Computed values

1. KPuTeSe (R3m, No. 160): r²SCAN+rVV10 unit cell volume (hexagonal axes, Z = 3) 397.9 Å³